Compound, Symmetry, System, Functional, Result, experiment
TiGe2O6, C2/c, -, r2SCAN, "max. principal κL (300 K, BTE, r2SCAN) 4.86 W/mK", -
Al2Sr3O6, "R32, No. 155", -, r2SCAN, computed min. direct gap 4.46 eV, Al2Sr3O6 (Pa-3): band gap 6.3 eV
Hf2Fe12P7, P-6, -, r2SCAN, magnetic moment 0.01 Bohr magnetons per atom, -
TaZnF6, "P312, No. 149", -, MACE-MPA-0 (machine-learned potential), B0 20 GPa, -
IrNi2Co2, "C2/m, No. 12", -, r2SCAN, B0 239 GPa, -
Al3CuSe5, "P1, No. 1", at T = 600 K, r2SCAN, Λ_median of heat-carrying phonons 71 nm; median phonon group velocity (heat-carrying modes) 2.6 km s⁻¹; median phonon lifetime (heat-carrying modes) 24 ps, -
Sc3Se3S, "Amm2, No. 38", -, r2SCAN+rVV10, formation energy -2.04 eV per atom, -
Ga4PdIr2Ba, "R-3m, No. 166", -, r2SCAN, Ga 4s orbital occupancy per atom 1.2; mean energy of the filled gallium 4s states measured from the Fermi level -6.77 eV; Ga 4p orbital occupancy per atom 2.2; mean energy of the filled gallium 4p states measured from the Fermi level -3.71 eV, -
FeCo2F8, "Fmm2, No. 42", -, r2SCAN+U, antiferromagnetic transition temperature 216 K; molecular-field ordering temperature 316 K; Weiss temperature θW -337 K; magnon band width 47 meV; maximum spin wave speed c_max 16 km s⁻¹; lowest spin-wave speed c_min 10 km s⁻¹, -
ZnBaF4, "Cmc2_1, No. 36", "(010)-oriented surface, outermost layer F, subsurface F and Ba, from the bulk band edges", r2SCAN, surface ionisation energy 7.64 eV, -
La2Pt4Ga3Si, P-4m2, -, r2SCAN, spectral width of the indefinite-permittivity range 0.00 eV; average interband contribution to Im(ε) in the 800–2500 nm range 42, -
PtPd4Sr2Sb3, "P-4m2, No. 115", -, r2SCAN, imaginary part of the interband dielectric function at 3 eV 5.4; imaginary part of the interband dielectric function at 5 eV 5.9, -
ZrPtSe4, C2/m, "sheet, 1 layer", r2SCAN+D3(BJ), energy of cleavage 0.35 J/m², -
Fe2Ca3O6, "I4/mmm, No. 139", -, r2SCAN+U, pressure coefficient of the band gap dE_g/dP -6.5 meV/GPa; computed V(dE_g/dV) 0.87 eV; log-log slope of magnetic moment versus volume 0.15; hydrostatic bulk modulus 133 GPa, -
ZnSiO3(100) (C2/c)/MgO2H2(0001) (P-3m1) interface, -, -, r2SCAN+rVV10, work per unit area to separate the interface into two free surfaces 0.989 J/m²; shortest nearest-neighbour distance across the interface 1.83 Å; dipole-induced potential shift at the interface 3.57 eV, -
Ag4Br3Cl, "Pmmn, No. 59", -, HSE06, computed min. direct gap 2.64 eV; computed band gap with SOC 2.41 eV, -